Simulation summary

compound	space group	method	unit cell volume [Å³]	number of formula units Z
silver tin phosphide (Ag3SnP7)	P21/m, No. 11	DFT-LDA	418.8	2